Simulation summary

Ag$_2$InSeS$_2$ in Cc, monoclinic by r2SCAN -> minimum first-shell coordination distance d$_{min}$ of Ag 2.466 angstrom, maximum distance from Ag to its first-shell neighbors 2.603 angstrom